First-principles data

Q: What does r2SCAN with hybrid band edges give for the 4H-SiC/amorphous Hf0.9Ga0.1O1.42N0.35 interface (remark: a learned potential made the glass)?
A: The hole barrier is 1.069 eV.

Task: estimate the r2SCAN with HSE06 band edges result for La3Al on amorphous HfO2 (remark: a learned potential made the glass; doubtful).
Answer: hole barrier 4.54 eV

Task: estimate the r2SCAN+rVV10 with HSE06 band edges result for monolayer Bi2Se3 on Ta2Se (remark: this method failed a lab check: a barrier's change between two contacts, against spectra).
Answer: hole barrier 1.69 eV

Task: estimate the r2SCAN with hybrid band edges result for the GaN(0001)/amorphous Al2O3 interface (remark: a learned potential made the glass; this method failed its lab check).
Answer: hole barrier 1.90 eV and photoemission threshold 5.21 eV
Measurements on the interface of GaN with Al2O3 find a valence band offset of 1.8 eV (in size, film, plasma-enhanced ALD Al2O3, XPS and UPS).

Task: estimate the r2SCAN with HSE06 band edges result for crystalline Hf3VC4 on amorphous ZrO2 (remark: a learned potential made the glass; doubtful).
Answer: hole barrier 3.638 eV

Q: What does r2SCAN with HSE06 band edges give for Bi3Ni on amorphous HfO2 (remark: a learned potential made the glass; doubtful)?
A: The hole barrier is 3.426 eV.

Task: estimate the r2SCAN with hybrid band edges result for the 4H-SiC/amorphous La0.7B0.3O1.09N0.27 interface (remark: a learned potential made the glass).
Answer: hole barrier 0.976 eV

Task: estimate the r2SCAN with HSE06 band edges result for crystalline TaZrC2 on amorphous HfO2 with 7 O/nm² between them (remark: a learned potential made the glass; doubtful).
Answer: hole barrier 4.185 eV